First-principles data

NpMn2 in Fd-3m was studied in r2SCAN meta-GGA, where its avg. Bader vol. (Np) equals 22.1 Å^3 and its avg. Bader vol. (Mn) equals 14.8 Å^3.
A (0 0 1) slab of monoclinic PbGeSe2 in Pm, No. 6 was studied in r²SCAN+rVV10 (remark: may be polar), where its specific surface energy equals 0.38 J m-2.